First-principles data

RhBr2Cl [Fddd, No. 70] by r²SCAN+rVV10 shifted to the HSE06 gap → refractive index in the long-wavelength limit 2.42, electronic contribution to the dielectric constant 5.86, refractive index at 589 nm 2.63, static electronic birefringence 0.172, birefringence value (Δn) at λ = 589 nm 0.233, reciprocal dispersive power 7.1
AlInN$_2$ (010) [Pmc2$_1$] [wurtzite (10-10)] with a Mo$_3$Te$_4$ (10-11) [R-3] overlayer by r²SCAN+rVV10 → minimum atom–atom distance between film and substrate 2.15 angstrom, interface dipole potential 0.485 eV
La2Pd5Cu2Ag [P4/mbm] by r²SCAN → N_5d(E$_F$) of La in states/(eV·La atom) 0.47, N_4f(E$_F$) of La in states/(eV·La atom) 0.066, N_4d(E$_F$) of Pd in states/(eV·Pd atom) 0.10, N_3d(E$_F$) of Cu in states/(eV·Cu atom) 0.035, N_4d(E$_F$) of Ag in states/(eV·Ag atom) 0.018
α-Cl$_3$CsPb by HSE06, corrected for spin-orbit coupling → calculated lowest direct bandgap 1.56 eV
MgRh$_2$O$_4$ (111) [Fd-3m] with a Ti$_5$Al$_2$C$_3$ (0001) [R-3m] overlayer by r²SCAN+rVV10 → minimum atom–atom distance between film and substrate 1.94 angstrom, interface dipole potential 2.54 eV
trigonal Cs$_2$H$_6$NiPd [#164] by TPSS (remark: doubtful: the gap is so narrow that the bands may be inverted) → directional harmonic mean hole mass ⟨1/m$_h$*⟩⁻¹ 0.379 mₑ
rhombohedral S$_3$Se$_4$SiY$_8$(10-11) [#166], half a layer of Y termination above 2 Y and SiSe$_2$S by r²SCAN → vacuum work function 3.17 eV
rhombohedral CoO$_6$Pb$_2$Zn [#146] by r²SCAN+U → Drude plasma frequency 0.49 eV, rms band velocity at the Fermi level 1.98 ×10⁵ m/s, ρ·λ 646 ×10⁻¹⁶ Ω m², ħω_p,min 0.46 eV, largest intraband plasma frequency 0.50 eV, ρ × λ (best axis) 605 ×10⁻¹⁶ Ω m²
orthorhombic CsI$_3$KLi [#63] by r²SCAN+rVV10 → formation enthalpy -1.60 eV atom⁻¹
monoclinic Cl$_4$H$_2$Sn$_2$ [#14] by DFT-LDA (remark: doubtful: it relaxed to a cell whose proportions differ from the given one's by over 8%) → mean atomic volume 22.3 Å3/atom
Pm-3m ScAl3(111) on P-3m1 La2O3(0001) by r²SCAN+rVV10 (remark: this method failed a lab check: work of separation) → work of separation (WoS) 1.06 J/m²
amorphous Si66La29P5 oxide by r²SCAN (remark: a learned potential made the glass) → ε$_s$ 9.129